DFT results

According to r2SCAN+D3(BJ), C₁₂H₁₀Se₂ (space group P2₁/c, no. 14) has a unit-cell volume (Z = 2) of 554.5 Å³. At the GGA-PBEsol level, Mo2Ag2Cu (space group I4mm) shows a unit-cell volume of 149.6 Å³ and a number of formula units Z of 2.